Q: What does r²SCAN, against HSE06's band edges give for interstitial Mn in SiP2O7 in P63/m?
A: The donor level below the CBM is 2.91 eV, the acceptor transition level relative to the valence band maximum is 5.28 eV and the trap depth of the deepest defect level, relative to the nearest band edge is 3.05 eV.